Calculated properties

Q: What does r2SCAN+rVV10 give for La3Sb2S (space group Immm, #71)?
A: The width of the hyperbolic region is 0.00 eV and the absorptive part ε2 of the interband dielectric function averaged from 800 to 2500 nm is 1.9.

Q: What does r2SCAN+rVV10 give for BiPd6Ba2Sb (space group C2/m, #12)?
A: The width of the hyperbolic region is 0.00 eV and the absorptive part ε2 of the interband dielectric function averaged from 800 to 2500 nm is 23.

Task: estimate the r2SCAN result for Sc2Pd2Ga3 (space group C2/m).
Answer: width of the hyperbolic region 0.00 eV and absorptive part ε2 of the interband dielectric function averaged from 800 to 2500 nm 40

Q: What does r2SCAN give for AuPt5Y6 (space group Cmmm, #65)?
A: The width of the hyperbolic region is 0.00 eV and the absorptive part ε2 of the interband dielectric function averaged from 800 to 2500 nm is 6.1.

Task: estimate the r2SCAN result for Ga2Cu9Sc3 (space group Immm, #71).
Answer: width of the hyperbolic region 0.00 eV and absorptive part ε2 of the interband dielectric function averaged from 800 to 2500 nm 50

Q: What does r2SCAN give for In3Pt4Ba2Ge (space group P-4m2, #115)?
A: The width of the hyperbolic region is 0.00 eV and the absorptive part ε2 of the interband dielectric function averaged from 800 to 2500 nm is 38.

Task: estimate the r2SCAN result for PdLi (space group P-6m2, #187).
Answer: width of the hyperbolic region 1.39 eV and absorptive part ε2 of the interband dielectric function averaged from 800 to 2500 nm 14

Q: What does r2SCAN give for Ca2Ni4Ga3Sn (space group P-4m2)?
A: The width of the hyperbolic region is 0.00 eV and the absorptive part ε2 of the interband dielectric function averaged from 800 to 2500 nm is 40.

Task: estimate the r2SCAN result for MgSc2C (space group P63/mmc, #194).
Answer: width of the hyperbolic region 0.00 eV and absorptive part ε2 of the interband dielectric function averaged from 800 to 2500 nm 39

Task: estimate the r2SCAN result for Y2PdGa10 (space group I4/mmm).
Answer: width of the hyperbolic region 0.00 eV and absorptive part ε2 of the interband dielectric function averaged from 800 to 2500 nm 48

Q: What does r2SCAN give for Ga2Ru2YC (space group P4/mmm, #123)?
A: The width of the hyperbolic region is 0.00 eV and the absorptive part ε2 of the interband dielectric function averaged from 800 to 2500 nm is 32.

Q: What does r2SCAN give for Sc3ZrCu4 (space group P4/mmm)?
A: The width of the hyperbolic region is 0.00 eV and the absorptive part ε2 of the interband dielectric function averaged from 800 to 2500 nm is 32.

Q: What does r2SCAN give for Sn2Zn3CuPt (space group P63/mmc, #194)?
A: The width of the hyperbolic region is 0.00 eV and the absorptive part ε2 of the interband dielectric function averaged from 800 to 2500 nm is 35.

Task: estimate the r2SCAN result for CaScMg6 (space group P-6m2).
Answer: width of the hyperbolic region 0.00 eV and absorptive part ε2 of the interband dielectric function averaged from 800 to 2500 nm 42

Q: What does r2SCAN give for Pd2AgAl3 (space group P4/mmm)?
A: The width of the hyperbolic region is 0.00 eV and the absorptive part ε2 of the interband dielectric function averaged from 800 to 2500 nm is 7.0.

Task: estimate the r2SCAN result for In7Ni2La3 (space group Cmmm, #65).
Answer: width of the hyperbolic region 0.00 eV and absorptive part ε2 of the interband dielectric function averaged from 800 to 2500 nm 40

Q: What does r2SCAN give for Zn3BaF9 (space group P6/mmm, #191)?
A: The width of the hyperbolic region is 0.24 eV and the absorptive part ε2 of the interband dielectric function averaged from 800 to 2500 nm is 1.0.

Q: What does r2SCAN give for Zn4Ag3Cu (space group P4/mmm, #123)?
A: The width of the hyperbolic region is 0.00 eV and the absorptive part ε2 of the interband dielectric function averaged from 800 to 2500 nm is 11.

Q: What does r2SCAN give for InAu2La8 (space group C2/m, #12)?
A: The width of the hyperbolic region is 0.00 eV and the absorptive part ε2 of the interband dielectric function averaged from 800 to 2500 nm is 52.

Q: What does r2SCAN give for Hf3IrC (space group Cmcm)?
A: The width of the hyperbolic region is 0.00 eV and the absorptive part ε2 of the interband dielectric function averaged from 800 to 2500 nm is 38.

Task: estimate the r2SCAN result for PtLaSi (space group I41md, #109).
Answer: width of the hyperbolic region 0.00 eV and absorptive part ε2 of the interband dielectric function averaged from 800 to 2500 nm 36

Q: What does r2SCAN give for Rh2TaTi3 (space group P4/mmm, #123)?
A: The width of the hyperbolic region is 0.00 eV and the absorptive part ε2 of the interband dielectric function averaged from 800 to 2500 nm is 49.

Q: What does r2SCAN give for Ni4CaP2 (space group R-3m, #166)?
A: The width of the hyperbolic region is 0.00 eV and the absorptive part ε2 of the interband dielectric function averaged from 800 to 2500 nm is 24.

Task: estimate the r2SCAN result for Ga3Cu4RhLa2 (space group P-4m2, #115).
Answer: width of the hyperbolic region 0.00 eV and absorptive part ε2 of the interband dielectric function averaged from 800 to 2500 nm 41

Q: What does r2SCAN give for CuNi4Fe (space group Pmmm, #47)?
A: The width of the hyperbolic region is 0.00 eV and the absorptive part ε2 of the interband dielectric function averaged from 800 to 2500 nm is 34.

Task: estimate the r2SCAN result for Zn3Ag3Mg (space group P63/m, #176).
Answer: width of the hyperbolic region 0.00 eV and absorptive part ε2 of the interband dielectric function averaged from 800 to 2500 nm 45

Q: What does r2SCAN give for Au3Sr2P (space group Fmmm, #69)?
A: The width of the hyperbolic region is 0.00 eV and the absorptive part ε2 of the interband dielectric function averaged from 800 to 2500 nm is 20.

Task: estimate the r2SCAN+rVV10 result for BiCuSrSb (space group P4/nmm, #129).
Answer: width of the hyperbolic region 0.71 eV and absorptive part ε2 of the interband dielectric function averaged from 800 to 2500 nm 14

Q: What does r2SCAN give for Ti2ZrHfN4 (space group P2/m, #10)?
A: The width of the hyperbolic region is 0.00 eV and the absorptive part ε2 of the interband dielectric function averaged from 800 to 2500 nm is 15.

Task: estimate the r2SCAN result for Sr4Pd3Pt (space group Pmm2).
Answer: width of the hyperbolic region 0.00 eV and absorptive part ε2 of the interband dielectric function averaged from 800 to 2500 nm 26

Task: estimate the r2SCAN result for Zn4Sr3Ge2 (space group C2/m, #12).
Answer: width of the hyperbolic region 0.00 eV and absorptive part ε2 of the interband dielectric function averaged from 800 to 2500 nm 17

Q: What does r2SCAN give for MnPd5In4 (space group P4/mmm)?
A: The width of the hyperbolic region is 0.00 eV and the absorptive part ε2 of the interband dielectric function averaged from 800 to 2500 nm is 20.